Calculated properties

[r2SCAN meta-GGA] Cr4Rh2Ir3 (C2/m, #12): distance to the convex hull = 38 meV/atom, cohesive energy (E_coh) = 5.31 eV per atom, density of states at the Fermi level = 0.86 per eV per atom, unrenormalized Sommerfeld coefficient γ_0 = 18.18 mJ/(mol K²), density = 13.38 g/cc, formation energy with SOC = -0.184 eV per atom
[r2SCAN meta-GGA] Y3RuSi3 (Pnma, #62): distance to the convex hull = 37 meV/atom, cohesive energy (E_coh) = 5.54 eV per atom, density of states at the Fermi level = 0.41 per eV per atom, unrenormalized Sommerfeld coefficient γ_0 = 6.79 mJ/(mol K²), density = 5.37 g/cc
[r2SCAN meta-GGA] LaIrPdP2 (P4/nmm, #129): distance to the convex hull = 0.0 meV/atom, cohesive energy (E_coh) = 5.58 eV per atom, density of states at the Fermi level = 0.34 per eV per atom, unrenormalized Sommerfeld coefficient γ_0 = 4.05 mJ/(mol K²), density = 9.44 g/cc, formation energy with SOC = -1.186 eV per atom
[r2SCAN meta-GGA] CaMn4P2 (Cmmm, #65): distance to the convex hull = 124 meV/atom, cohesive energy (E_coh) = 3.69 eV per atom, density of states at the Fermi level = 0.38 per eV per atom, unrenormalized Sommerfeld coefficient γ_0 = 6.30 mJ/(mol K²), density = 4.70 g/cc